{"compound": "cubic V2MoRh", "space_group": "Fm-3m", "method": "r2SCAN meta-GGA", "remark": "without LO-TO splitting", "highest zone-center phonon [cm-1]": 236}
{"compound": "monoclinic Hf2ZrNi4As4", "space_group": "Pm", "method": "r2SCAN meta-GGA", "states at the Fermi level per eV per atom of its element (Hf 5d)": 0.21, "states at the Fermi level per eV per atom of its element (Zr 4d)": 0.26, "states at the Fermi level per eV per atom of its element (Ni 3d)": 0.17, "states at the Fermi level per eV per atom of its element (As 4s)": 0.006, "states at the Fermi level per eV per atom of its element (As 4p)": 0.069}
{"compound": "Y on Ge(001)", "method": "r2SCAN meta-GGA", "interface energy [J/m²]": -3.29}
{"compound": "amorphous Hf57Ti24Al11Si8 oxide", "method": "r2SCAN+rVV10", "remark": "a learned potential made the glass", "density [g/cm³]": 7.05}